Simulation summary

1. Zr₂Hf₂C (P4/mmm): r2SCAN unit cell volume 96.58 Å³, number of formula units Z 1
2. Ni₂YbH₆ (P6/mmm): r2SCAN cell volume V 67.77 Å³, number of formula units Z 1
3. villiaumite (NaF): HSE06+D3 conventional cell volume 94.00 Å³, number of atoms in the cell 8, volume per atom 11.75 Å³
4. NbPd (Pmma): HSE06 volume of the conventional unit cell 63.88 Å³, number of formula units Z 2
5. Ga₃Sr₃SbSi₂O₁₄ (P321): r2SCAN unit cell volume 302.7 Å³, number of atoms in the cell 23, volume per atom 13.16 Å³
6. bcc Fe (Im3̄m): LDA volume of the conventional unit cell (2 atoms) 21.00 Å³
7. Sc₂SiTe (R3̄m): HSE03+SOC volume of the conventional unit cell (hexagonal axes, Z = 3) 276.1 Å³
8. HfKO₂F (P4/mmm): HSEsol volume of the unit cell (Z = 1) 69.85 Å³, volume per atom 13.97 Å³